Computed values

Within AK13, BaFeSb2O6 [R3] is found to have a calculated bandgap of 0.18 eV. Within vdW-DF-cx, TiCu2Al3 [P4/mmm] is found to have a calculated bandgap of 0.00 eV.